DFT results

ScMgAl [P63/mmc]
functional: r2SCAN
400–700 nm absorption cross section per volume of a sphere in water in the small-particle limit: 18 μm²/μm³
700–1350 nm absorption cross section per volume of a sphere in water in the small-particle limit: 6.0 μm²/μm³

monoclinic Ca3Cu3Al8 intermetallic [C2/m]
functional: r2SCAN
400–700 nm absorption cross section per volume of a sphere in water in the small-particle limit: 13 μm²/μm³
700–1350 nm absorption cross section per volume of a sphere in water in the small-particle limit: 4.2 μm²/μm³

HfZn2Ga [P4/mmm]
functional: r2SCAN
400–700 nm absorption cross section per volume of a sphere in water in the small-particle limit: 11 μm²/μm³
700–1350 nm absorption cross section per volume of a sphere in water in the small-particle limit: 7.2 μm²/μm³

tetragonal Mo5CrGa2 intermetallic [P-4m2]
functional: r2SCAN
400–700 nm absorption cross section per volume of a sphere in water in the small-particle limit: 9.2 μm²/μm³
700–1350 nm absorption cross section per volume of a sphere in water in the small-particle limit: 3.3 μm²/μm³

tetragonal LaMnCuGe2 (lanthanum manganese copper germanide) [I-4m2]
functional: r2SCAN
400–700 nm absorption cross section per volume of a sphere in water in the small-particle limit: 14 μm²/μm³
700–1350 nm absorption cross section per volume of a sphere in water in the small-particle limit: 5.6 μm²/μm³

tetragonal RuPtGa2 intermetallic [P4/mmm]
functional: r2SCAN
400–700 nm absorption cross section per volume of a sphere in water in the small-particle limit: 16 μm²/μm³
700–1350 nm absorption cross section per volume of a sphere in water in the small-particle limit: 6.7 μm²/μm³

tetragonal Ba2Au7Sn intermetallic [P-4m2]
functional: r2SCAN
400–700 nm absorption cross section per volume of a sphere in water in the small-particle limit: 27 μm²/μm³
700–1350 nm absorption cross section per volume of a sphere in water in the small-particle limit: 5.8 μm²/μm³

orthorhombic MoPt3Si4 (molybdenum platinum silicide) [Pnma]
functional: r2SCAN
400–700 nm absorption cross section per volume of a sphere in water in the small-particle limit: 8.5 μm²/μm³
700–1350 nm absorption cross section per volume of a sphere in water in the small-particle limit: 6.0 μm²/μm³

tetragonal Hf4Zn intermetallic [I4/mmm]
functional: r2SCAN
400–700 nm absorption cross section per volume of a sphere in water in the small-particle limit: 16 μm²/μm³
700–1350 nm absorption cross section per volume of a sphere in water in the small-particle limit: 5.5 μm²/μm³

Zr6PdSb2 [P-62m]
functional: r2SCAN
400–700 nm absorption cross section per volume of a sphere in water in the small-particle limit: 16 μm²/μm³
700–1350 nm absorption cross section per volume of a sphere in water in the small-particle limit: 4.4 μm²/μm³

orthorhombic La3Ni2Si3 (lanthanum nickel silicide) [Cmcm]
functional: r2SCAN
400–700 nm absorption cross section per volume of a sphere in water in the small-particle limit: 16 μm²/μm³
700–1350 nm absorption cross section per volume of a sphere in water in the small-particle limit: 6.4 μm²/μm³

cubic LaScAgIn intermetallic [F-43m]
functional: r2SCAN
400–700 nm absorption cross section per volume of a sphere in water in the small-particle limit: 16 μm²/μm³
700–1350 nm absorption cross section per volume of a sphere in water in the small-particle limit: 6.6 μm²/μm³